| Compound | Space group | System | Functional | E_exf (HSE06+TS) [meV/Å²] |
|---|---|---|---|---|
| BaSb2F12 | P-1 | scheme: MBD-FI, parts: layers | HSE06+TS (on r2SCAN+rVV10's structures) | 12.9 |